Computed values

Task: estimate the MVS result for the MgScZr$_{2}$(1 1 0) surface in P4mm, #99 (4.5 Å film).
Answer: density of states within about 0.2 eV of the Fermi level 1.058 states/eV per atom

Q: What does r²SCAN give for hexagonal MoP (-2% biaxial strain in the (11-20) plane)?
A: The density of states within about 0.2 eV of the Fermi level is 0.386 states/eV per atom, the mean Fermi velocity is 6.229 10⁵ m/s, the energy relative to the unstrained cell is 17.93 meV/atom and the mean in-plane stress, positive in tension is -10.03 GPa.

Task: estimate the GGA-PBEsol result for the Co$_{3}$PtCu$_{3}$(11$\bar{2}$0) surface in R3m, #160 (5.1 Å film).
Answer: density of states within about 0.2 eV of the Fermi level 0.988 states/eV per atom and largest spin moment on one atom 1.945 μB

Q: What does r²SCAN give for Sr$_{2}$AgMg in Amm2, #38?
A: The density of states within about 0.2 eV of the Fermi level is 0.727 states/eV per atom and the mean Fermi velocity is 4.544 10⁵ m/s.

Q: What does rVV10 give for Zr$_{3}$Rh$_{2}$Ga$_{4}$ in P$\bar{6}$, #174 (at 4 GPa)?
A: The density of states within about 0.2 eV of the Fermi level is 0.346 states/eV per atom.

Task: estimate the r²SCAN result for ScPdSn in P$\bar{6}$2m, #189 (-1% uniaxial strain along [0001]).
Answer: density of states within about 0.2 eV of the Fermi level 0.314 states/eV per atom, energy relative to the unstrained cell 0.497 meV/atom and uniaxial stress, positive in tension -0.732 GPa

Task: estimate the HSE result for CdSnZn2Te4 in C2/m (+2% biaxial strain in the (010) plane).
Answer: density of states within about 0.2 eV of the Fermi level 0.122 states/eV per atom, energy relative to the unstrained cell 5.748 meV/atom and mean in-plane stress, positive in tension 1.694 GPa

Q: What does r2SCAN+SOC give for ZrBiSe in Immm, #71?
A: The density of states within about 0.2 eV of the Fermi level is 0.194 states/eV per atom.

Task: estimate the HSE result for Sc$_{3}$Au$_{2}$Zn$_{4}$ in C2/m, #12.
Answer: density of states within about 0.2 eV of the Fermi level 0.386 states/eV per atom

Q: What does GGA-PBEsol give for the Sc$_{2}$VC$_{2}$(0 1 0) surface in C2/c, #15 (9.7 Å film)?
A: The density of states within about 0.2 eV of the Fermi level is 0.795 states/eV per atom.

Task: estimate the MS1 result for fluorite-type PtAl$_{2}$ in Fm$\bar{3}$m, #225 (+1.2% uniaxial strain along [111]).
Answer: density of states within about 0.2 eV of the Fermi level 0.386 states/eV per atom, mean Fermi velocity 10.13 10⁵ m/s, energy relative to the unstrained cell 1.164 meV/atom and uniaxial stress, positive in tension 1.757 GPa

Task: estimate the revTPSS result for SrAuO$_{2}$ in Cmmm, #65.
Answer: density of states within about 0.2 eV of the Fermi level 0.064 states/eV per atom

Q: What does r²SCAN give for MnNiGe$_{4}$ in P4/mmm, #123?
A: The density of states within about 0.2 eV of the Fermi level is 0.353 states/eV per atom, the spin polarisation near the Fermi level is 5.41 % and the largest spin moment on one atom is 3.358 μB.

Q: What does r²SCAN give for Co$_{3}$Al$_{2}$Ge$_{2}$ in Immm, #71 (-0.5% biaxial strain in the (100) plane)?
A: The density of states within about 0.2 eV of the Fermi level is 0.416 states/eV per atom, the energy relative to the unstrained cell is 0.627 meV/atom and the mean in-plane stress, positive in tension is -1.478 GPa.

Task: estimate the BLYP result for La$_{2}$AuAg$_{3}$ in Pmm2, #25 (at 4 GPa).
Answer: density of states within about 0.2 eV of the Fermi level 0.885 states/eV per atom

Task: estimate the LDA result for LiBeSb in P4/nmm, #129.
Answer: density of states within about 0.2 eV of the Fermi level 0.269 states/eV per atom

Task: estimate the GGA-PBEsol result for Co$_{3}$Ni in Pm$\bar{3}$m, #221.
Answer: density of states within about 0.2 eV of the Fermi level 1.088 states/eV per atom, mean Fermi velocity 2.905 10⁵ m/s, spin polarisation near the Fermi level -72.20 % and largest spin moment on one atom 1.648 μB

Task: estimate the GGA-PBEsol result for Mo$_{3}$P in Pm$\bar{3}$n, #223 (on the lattice of V3P).
Answer: density of states within about 0.2 eV of the Fermi level 0.472 states/eV per atom

Task: estimate the r2SCAN+D3(BJ)-ATM+SOC result for the SrMg$_{2}$SnSi(1 0 0) surface in I4mm, #107 (4.6 Å film).
Answer: density of states within about 0.2 eV of the Fermi level 0.349 states/eV per atom

Task: estimate the GGA-PBEsol result for UFeAs2 in P4/nmm (+1% uniaxial strain along [100]).
Answer: density of states within about 0.2 eV of the Fermi level 1.485 states/eV per atom, spin polarisation near the Fermi level 20.40 %, largest spin moment on one atom 0.408 μB, energy relative to the unstrained cell 0.828 meV/atom and uniaxial stress, positive in tension 1.629 GPa

Q: What does GGA-PBEsol give for the CaRhSi(1 0 0) surface in P4/nmm, #129 (8.2 Å film)?
A: The density of states within about 0.2 eV of the Fermi level is 0.570 states/eV per atom.

Task: estimate the rVV10 result for Zr2S3Te in P3m1.
Answer: density of states within about 0.2 eV of the Fermi level 0.268 states/eV per atom, shear modulus (Hill average) 20.68 GPa, Young's modulus (Hill average) 51.87 GPa, elastic constant C11 104.1 GPa, elastic constant C12 24.04 GPa and elastic constant C13 12.49 GPa

Q: What does HSE give for Sn2TiTe6 in C2/m?
A: The density of states within about 0.2 eV of the Fermi level is 0.526 states/eV per atom.

Task: estimate the SOGGA11 result for Cd5S3SeTe in R3m (at 2 GPa).
Answer: density of states within about 0.2 eV of the Fermi level 0.102 states/eV per atom

Task: estimate the r²SCAN result for the Zr$_{4}$N(1 1 0) surface in Cmce, #64 (5.6 Å film).
Answer: density of states within about 0.2 eV of the Fermi level 1.022 states/eV per atom

Q: What does GGA-PBEsol give for Sc$_{4}$GaC$_{2}$Sb in P$\bar{6}$m2, #187?
A: The density of states within about 0.2 eV of the Fermi level is 0.384 states/eV per atom, the shear modulus (Hill average) is 64.26 GPa, the Young's modulus (Hill average) is 158.7 GPa, the elastic constant C11 is 198.2 GPa, the elastic constant C12 is 63.87 GPa and the elastic constant C13 is 46.32 GPa.

Task: estimate the LDA (VWN) result for IrCu$_{2}$Al in F$\bar{4}$3m, #216.
Answer: density of states within about 0.2 eV of the Fermi level 0.348 states/eV per atom and mean Fermi velocity 7.257 10⁵ m/s

Task: estimate the GAM result for TiAl$_{2}$ in P2/m, #10.
Answer: density of states within about 0.2 eV of the Fermi level 0.598 states/eV per atom, Drude plasma energy (mean over directions) 3.803 eV and resistivity times mean free path, ρλ (mean over directions) 14.12 10⁻¹⁶ Ω m²

Q: What does r²SCAN give for TiTaN2 in Pmmn?
A: The density of states within about 0.2 eV of the Fermi level is 0.375 states/eV per atom.

Task: estimate the r2SCAN+SOC result for LaY$_{4}$Al$_{5}$ in P4/mmm, #123.
Answer: density of states within about 0.2 eV of the Fermi level 0.354 states/eV per atom

Q: What does HSE give for Al$_{5}$PtNi$_{2}$ in I4/mmm, #139?
A: The density of states within about 0.2 eV of the Fermi level is 0.171 states/eV per atom, the shear modulus (Hill average) is 62.78 GPa, the Young's modulus (Hill average) is 166.0 GPa, the elastic constant C11 is 243.0 GPa, the elastic constant C12 is 95.45 GPa and the elastic constant C13 is 136.1 GPa.

Q: What does LDA give for the TmS(0 0 1) surface in Fm$\bar{3}$m, #225 (5.5 Å film) (remark: doubtful: the average over energy may be far from the value at the Fermi level itself, and can even change the other way)?
A: The density of states within about 0.2 eV of the Fermi level is 7.744 states/eV per atom.